Computed values

1. monoclinic FPS<sub>3</sub> (Pc, No. 7): r2SCAN+rVV10 unit cell volume 224.2 Å³, number of formula units Z 2
2. α-quartz GeO<sub>2</sub> (P3<sub>1</sub>21, No. 152): rigid-ion Morse (force field) unit cell volume (Z = 3) 149.6 Å³, volume per atom 16.62 Å³
3. tetragonal MoRh<sub>3</sub>Al<sub>2</sub> intermetallic (P4/mmm, No. 123): DFT (r2SCAN) unit cell volume 81.73 Å³, number of atoms in the cell 6
4. cubic ZnZrIrNi intermetallic (F-43m, No. 216): DFT (r2SCAN) unit cell volume (Z = 4) 239.5 Å³, volume per atom 14.97 Å³
5. orthorhombic Hg<sub>6</sub>S<sub>2</sub>SeTe<sub>3</sub> (Pmmm, No. 47): DFT (PBEsol) unit cell volume 291.3 Å³, number of formula units Z 1
6. orthorhombic Ba<sub>4</sub>Sr<sub>7</sub>GaSb<sub>9</sub> (barium strontium gallium antimonide) (Iba2, No. 45): r2SCAN+rVV10 unit cell volume 3048 Å³, number of atoms in the cell 84, volume per atom 36.29 Å³
7. NaSrBi (P63/mmc): DFT (r2SCAN) unit cell volume (Z = 2) 201.6 Å³
8. rhombohedral Na<sub>3</sub>Ag<sub>3</sub>Sb<sub>2</sub> (sodium silver antimonide) (R-3m, No. 166): r2SCAN0 unit cell volume (hexagonal axes) 626.7 Å³, number of formula units Z 3, volume per atom 26.11 Å³
9. tetragonal GaVMoO<sub>6</sub> (gallium vanadium molybdenum oxide) (P4<sub>2</sub>nm, No. 102): r2SCAN+U unit cell volume (18 atoms) 185.6 Å³
10. Ag5SnSb (P4/mmm): PET-OMat-S (machine-learned potential) (remark: doubtful: it relaxed to a cell whose proportions differ from the given one's by over 8%) unit cell volume (Z = 1) 149.9 Å³, volume per atom 21.42 Å³
11. monoclinic Ta<sub>2</sub>O<sub>5</sub> (tantalum oxide) (Cm, No. 8): DFT (PBE) unit cell volume (Z = 6) 552.9 Å³
12. Pb3GeS4 (Pm-3m): DFT (r2SCAN) unit cell volume 201.7 Å³, number of formula units Z 1, volume per atom 25.21 Å³
13. monoclinic AsCuPtSe<sub>2</sub> (P2/c, No. 13): r2SCAN+rVV10 unit cell volume (10 atoms) 212.5 Å³, volume per atom 21.25 Å³
14. orthorhombic CuAlSnS<sub>4</sub> (copper aluminum tin sulfide) (P222, No. 16): HSEsol unit cell volume 147.1 Å³, number of atoms in the cell 7
15. Ge4SSe7 (C2): DFT (r2SCAN) unit cell volume 665.3 Å³, number of atoms in the cell 24
16. LaAlSn (P3m1): DFT (r2SCAN) unit cell volume (Z = 1) 81.69 Å³, volume per atom 27.23 Å³
17. orthorhombic InSe<sub>6</sub>Si<sub>2</sub>Tl (Fdd2, No. 43): r2SCAN+rVV10 unit cell volume (Z = 8) 2216 Å³
18. chalcopyrite InLiSe<sub>2</sub>: DFT (PBEsol) unit cell volume 413.5 Å³, number of atoms in the cell 16
19. Pt2ZnGe2 (P-3m1): hybrid DFT (HSE06) unit cell volume 84.15 Å³, number of atoms in the cell 5
20. trigonal Au<sub>2</sub>Ag intermetallic (P-3m1, No. 164): PET-MAD-S 1.6 (machine-learned potential) unit cell volume (3 atoms) 53.00 Å³
21. Ca3In4O9 (C2/m): r2SCAN+rVV10 unit cell volume 408.0 Å³, number of formula units Z 2, volume per atom 12.75 Å³
22. monoclinic At<sub>5</sub>Cs<sub>2</sub>Li<sub>3</sub> (C2/m, No. 12): hybrid DFT (HSE06) unit cell volume (20 atoms) 860.5 Å³
23. CrF2 (P21/c): r2SCAN+U unit cell volume 78.36 Å³, number of atoms in the cell 6
24. monoclinic C<sub>4</sub>H<sub>8</sub>N<sub>2</sub>O<sub>5</sub> (P2<sub>1</sub>/c, No. 14): r2SCAN+rVV10 unit cell volume 641.4 Å³, number of atoms in the cell 76